monoclinic Np3 P6 Sc1 U2 in #12 was studied in r2SCAN, where its formation energy equals -1.49 eV atom⁻¹. orthorhombic Ag1 Pt1 Rb1 in #39 was studied in r2SCAN+rVV10, where its formation energy equals -0.05 eV atom⁻¹. Within r2SCAN, tetragonal Ag1 Al1 Y4 in #123 is found to have a formation energy of -0.24 eV atom⁻¹. Within r2SCAN, tetragonal Al2 Mg1 Y1 in #123 is found to have a formation energy of -0.36 eV atom⁻¹. monoclinic Re1 S4 Te4 W3 in #6 was studied in rev-vdW-DF2, where its formation energy equals -0.36 eV atom⁻¹. Within HSE06, OsSbTe in P21/c (remark: doubtful: two programs disagree under PBEsol) is found to have a formation energy of -0.26 eV atom⁻¹. Rb2SrCuF6 in I4/mmm was studied in r2SCAN, where its formation energy equals -2.99 eV atom⁻¹. Within r2SCAN+D3(BJ)-ATM, tetragonal Ge1 Mg4 O8 Zn2 in #139 is found to have a formation energy of -2.42 eV atom⁻¹. triclinic Cl2 Cu1 O12 Te4 Zn4 in #2 was studied in r2SCAN+U, where its formation energy equals -1.35 eV atom⁻¹. Within PET-MAD-S 1.6 (machine-learned potential), Mg4CdHgSn2Se8 in Pm is found to have a formation energy of -0.91 eV atom⁻¹. Within LDA, Ta8Ru3Zn in P4/mmm (remark: doubtful: it includes the strain energy of another functional's geometry) is found to have a formation energy of -0.15 eV atom⁻¹. Within vdW-DF-cx, ZrSiS in P4/nmm is found to have a formation energy of -1.35 eV atom⁻¹.